Computed values

formula	symmetry	case	theory	result
CuAuCdO	P4/nmm	-	PET-MAD, harmonic, on a structure that the potential relaxed and DFT didn't	lowest zone-center optical phonon frequency (MLIP, imaginary shown as negative) 6 cm-1; ω_max(Γ) (MLIP, no LO-TO splitting) 429 cm-1; lowest cell-doubling zone-boundary phonon frequency (MLIP, imaginary modes shown as negative) -23 cm-1; frequency of the most unstable phonon mode with a machine-learned interatomic potential (negative, or 0 if all modes are stable) -23 cm-1; highest phonon wavenumber calculated with a machine-learning force field 488 cm-1
Pt₂Pr	Fd-3m	-	a learned potential, harmonic, on a structure that the potential relaxed and DFT didn't	lowest zone-center optical phonon frequency (MLIP, imaginary shown as negative) 54 cm-1; ω_max(Γ) (MLIP, no LO-TO splitting) 222 cm-1; lowest cell-doubling zone-boundary phonon frequency (MLIP, imaginary modes shown as negative) 47 cm-1; frequency of the most unstable phonon mode with a machine-learned interatomic potential (negative, or 0 if all modes are stable) 0 cm-1; highest phonon wavenumber calculated with a machine-learning force field 222 cm-1; first moment of the normalised phonon DOS from a machine-learned potential 111 cm-1
Sc5HfN5	C2/m	element: N	a learned potential, harmonic, on a structure that the potential relaxed and DFT didn't	lowest zone-center optical phonon frequency (MLIP, imaginary shown as negative) 178 cm-1; ω_max(Γ) (MLIP, no LO-TO splitting) 585 cm-1; lowest cell-doubling zone-boundary phonon frequency (MLIP, imaginary modes shown as negative) 98 cm-1; frequency of the most unstable phonon mode with a machine-learned interatomic potential (negative, or 0 if all modes are stable) 0 cm-1; highest phonon wavenumber calculated with a machine-learning force field 622 cm-1; first moment of the normalised phonon DOS from a machine-learned potential 366 cm-1